First-principles data

We ran HSE06 hybrid DFT on Nd2GeS [C2/c] (remark: 4f levels left out) and found that its calculated band gap Eg is 0.00 eV.

When C24H24FeN6O2Se2 [P-1] is calculated with r2SCAN+rVV10 shifted to the HSE06 gap, the zero-frequency electronic refractive index is 1.81, the high-frequency dielectric constant is 3.27, the index of refraction at 589 nm is 1.88, the Δn (long-wavelength limit) is 0.496, the birefringence at 589 nm is 0.561 and the direct-transition absorption onset at α = 1 × 10⁴ cm⁻¹ is 2.46 eV.